When CaCo4Sc in F-43m is calculated with r²SCAN, the imaginary part of the interband dielectric function at 3 eV is 11 and the imaginary part of the interband dielectric function at 5 eV is 6.2.

When CaIn6Pd4 in P-6m2 is calculated with r²SCAN, the imaginary part of the interband dielectric function at 3 eV is 8.0 and the imaginary part of the interband dielectric function at 5 eV is 5.0.

When InMg3Sr in P21/m is calculated with r²SCAN, the imaginary part of the interband dielectric function at 0.5 eV is 68, the imaginary part of the interband dielectric function at 0.75 eV is 48, the imaginary part of the interband dielectric function at 1 eV is 35, the imaginary part of the interband dielectric function at 1.25 eV is 25, the imaginary part of the interband dielectric function at 1.5 eV is 20 and the imaginary part of the interband dielectric function at 2 eV is 25.

When Au2Ca3Mg2P4 in P-3m1 is calculated with r²SCAN, the imaginary part of the interband dielectric function at 0.5 eV is 6.7, the imaginary part of the interband dielectric function at 0.75 eV is 5.0, the imaginary part of the interband dielectric function at 1 eV is 3.7, the imaginary part of the interband dielectric function at 1.25 eV is 3.0, the imaginary part of the interband dielectric function at 1.5 eV is 2.7 and the imaginary part of the interband dielectric function at 2 eV is 3.1.

We ran r²SCAN on Ge2MgSm2 in P4/mbm and found that its imaginary part of the interband dielectric function at 3 eV is 15 and its imaginary part of the interband dielectric function at 5 eV is 8.8.

When B2CrFe3 in Fmm2 is calculated with r²SCAN, the imaginary part of the interband dielectric function at 0.5 eV is 47, the imaginary part of the interband dielectric function at 0.75 eV is 50, the imaginary part of the interband dielectric function at 1 eV is 47, the imaginary part of the interband dielectric function at 1.25 eV is 36, the imaginary part of the interband dielectric function at 1.5 eV is 34 and the imaginary part of the interband dielectric function at 2 eV is 28.

When Ba4BiBr3 in Cmmm is calculated with r2SCAN+rVV10, the imaginary part of the interband dielectric function at 3 eV is 3.6 and the imaginary part of the interband dielectric function at 5 eV is 3.1.

We ran r²SCAN on Pd2TiAl in P4/mmm and found that its imaginary part of the interband dielectric function at 3 eV is 11 and its imaginary part of the interband dielectric function at 5 eV is 8.1.

We ran r2SCAN+rVV10 on Au2Ba3Bi4 in C2/m and found that its imaginary part of the interband dielectric function at 3 eV is 11 and its imaginary part of the interband dielectric function at 5 eV is 6.4.

When TbPtIn in P-62m is calculated with r²SCAN, the imaginary part of the interband dielectric function at 0.5 eV is 38, the imaginary part of the interband dielectric function at 0.75 eV is 26, the imaginary part of the interband dielectric function at 1 eV is 23, the imaginary part of the interband dielectric function at 1.25 eV is 18, the imaginary part of the interband dielectric function at 1.5 eV is 19 and the imaginary part of the interband dielectric function at 2 eV is 18.

We ran r²SCAN on STlZr3 in Cmcm and found that its imaginary part of the interband dielectric function at 3 eV is 14 and its imaginary part of the interband dielectric function at 5 eV is 7.9.

We ran r²SCAN on Au2Ca2In in Immm and found that its imaginary part of the interband dielectric function at 0.5 eV is 71, its imaginary part of the interband dielectric function at 0.75 eV is 63, its imaginary part of the interband dielectric function at 1 eV is 52, its imaginary part of the interband dielectric function at 1.25 eV is 34, its imaginary part of the interband dielectric function at 1.5 eV is 21 and its imaginary part of the interband dielectric function at 2 eV is 7.0.